Calculated properties

| crystal | symmetry | theory | energy below which phonons contribute half of the electrical resistivity at 77 K [meV] |
|---|---|---|---|
| tetragonal LaPtAgAl2 intermetallic | P4/nmm | PBEsol with spin–orbit coupling | 9.1 |
| tetragonal Y5SiS4 | I4/m | r²SCAN | 16 |
| cubic ZrOs intermetallic | Pm-3m | PBEsol with spin–orbit coupling | 18 |
| orthorhombic barium aluminum silicide (BaAl2Si2) | Cmcm | r²SCAN | 9.7 |
| Sc4RhGa12 | Im-3m | r²SCAN | 15 |
| hexagonal YbCd2 intermetallic | P63/mmc | r²SCAN | 8.4 |
| tetragonal lanthanum rhodium germanide (LaRh2Ge2) | I4/mmm | r²SCAN | 13 |
| MgPdAu2 | P4/mmm | r²SCAN | 9.8 |
| cubic Zr3Al intermetallic | Pm-3m | r²SCAN | 16 |
| V2C | Pbcn | r²SCAN | 22 |
| hexagonal scandium zirconium nitride (ScZrN) | P-6m2 | r²SCAN | 8.8 |
| tetragonal SrGa4 intermetallic | I4/mmm | r²SCAN | 8.8 |